{"formula": "orthorhombic NaCdVO₄", "sg": "#63", "xc": "r2SCAN", "hole effective mass along [100] [m_0]": 1.6, "effective mass of holes in the c direction [m_0]": 2.0, "hole effective mass along [010] [m_0]": 2.0}
{"formula": "triclinic C₆H₁₀INO₂", "sg": "#2", "xc": "r2SCAN+rVV10", "mh at 6° to the (001) plane normal [m_0]": 3.1, "hole mass mh at 5° off the b-axis [m_0]": 4.9, "hole mass 5° off the bc-plane normal [m_0]": 16}
{"formula": "orthorhombic RbCuPaSe₃", "sg": "#63", "xc": "r2SCAN+rVV10", "hole effective mass along [100] [m_0]": 28}
{"formula": "tetragonal KNaSeO₄", "sg": "#82", "xc": "r2SCAN", "ab-plane hole mass [m_0]": 35}